compound  space group  method  result
Pd$_5$Cu$_2$Al  Pbam, orthorhombic  DFT (r2SCAN)  volume of the unit cell (Z = 2) 221.8 Å³
NaCl-type LaS  -  vdW-DF-cx  unit-cell volume 200.1 Å³; number of atoms in the cell 8
AlInN2  C2/m  DFT-PBEsol  unit cell volume 255.3 Å³; number of formula units Z 6
BAl$_2$N$_2$As  P3m1, trigonal  vdW-DF2  conventional cell volume (12 atoms) 148.4 Å³
MnRu$_4$Pb$_3$  I4/mmm, tetragonal  optB88-vdW  unit cell volume 275.9 Å³; number of formula units Z 2
BaTh3As4  P63/mmc  r2SCAN+rVV10  unit cell volume (Z = 2) 464.6 Å³; volume per atom 29.04 Å³
OsO$_2$  P4$_2$/mnm, tetragonal  DFT (r2SCAN)  unit cell volume (Z = 2) 63.70 Å³; volume per atom 10.62 Å³
BaPdZnAs$_2$  C2/m, monoclinic  PET-OMAD-S (machine-learned potential)  unit-cell volume (Z = 4) 431.2 Å³
LiMgTeBr  Pca21  r2SCAN+rVV10  cell volume (16 atoms) 466.2 Å³; volume per atom 29.14 Å³
ScTi$_2$O$_5$  Cc, monoclinic  r2SCAN+U  conventional cell volume (32 atoms) 360.6 Å³
LiCuBi$_2$S$_6$  R3, rhombohedral  MACE-MPA-0 (machine-learned potential)  unit-cell volume (hexagonal axes, 30 atoms) 651.6 Å³
TiO2-II  Pbcn  hybrid DFT (HSE06)  volume of the unit cell 121.3 Å³; number of formula units Z 4
LaPdSi  P-6m2  AM05  volume of the unit cell 65.11 Å³; number of atoms in the cell 3
RbAu$_2$AsS$_4$  I222, orthorhombic  DFT (r2SCAN)  cell volume V (Z = 2) 441.1 Å³; volume per atom 27.57 Å³
YAs$_2$P  Pm, monoclinic  DFT-PBEsol  unit cell volume (4 atoms) 81.17 Å³
InCuSn  F$\bar{4}$3m, cubic  r2SCAN+rVV10  volume of the unit cell (Z = 4) 253.0 Å³